Computed values

## orthorhombic TiOF2 in Cmmm, in the unit cell of NbOF2
GGA-PBEsol results
remark: doubtful: two programs disagree under PBEsol
Poisson's ratio (Hill average): 0.185